Calculated properties

zinc-blende AlP (F-43m), (100) surface, ending in half a plane of Al over P / r2SCAN meta-GGA / outer atoms move out from slab middle (Al) -1.24 Å
Zr3Cu4Si6 (107) surface (I4/mmm), terminated by Cu over ZrSi / r2SCAN meta-GGA / outer atoms move out from slab middle (Cu) -0.07 Å
BiTiTaO6 (10-12) surface (P-31c), terminated by 2 O over 2 O and TiTa / r2SCAN meta-GGA / outer atoms move out from slab middle (O) -0.07 Å
Ba3CaSn2 (Ibam), (010) surface, ending in Ba over Sn / r2SCAN meta-GGA / outer atoms move out from slab middle (Ba) -0.11 Å
La3AlTiS7 (P63), (11-20) surface, ending in La over LaS2 / r2SCAN meta-GGA / outer atoms move out from slab middle (La) -0.35 Å
Ni3Fe4(PO4)6 (P-1), (001) surface, ending in half a plane of O over FeO / r2SCAN+U / outer atoms move out from slab middle (O) -0.06 Å
Bi5Ti2O12 (11-1) surface (C2/m), terminated by Bi over 3 O / r2SCAN meta-GGA / outer atoms move out from slab middle (Bi) -0.12 Å
Sr2Cu(PO4)2 (C2/m), (001) surface, ending in O over O and Sr / r2SCAN meta-GGA / outer atoms move out from slab middle (O) -0.04 Å
HfPdSb (Pnma), (100) surface, ending in Hf over Pd / r2SCAN meta-GGA / outer atoms move out from slab middle (Hf) -0.49 Å
NiAs-type NiBi (P63/mmc), (0001) surface, ending in half a plane of Ni over Bi / r2SCAN meta-GGA / outer atoms move out from slab middle (Ni) -0.39 Å
InTa3O9 (001) surface (P2_1/m), terminated by 2 O over In / r2SCAN meta-GGA / outer atoms move out from slab middle (O) -0.15 Å
massicot (plumbous oxide), (201)-oriented surface, terminated by Pb over half a plane of O and Pb / r2SCAN+rVV10 / outer atoms move out from slab middle (Pb) -0.12 Å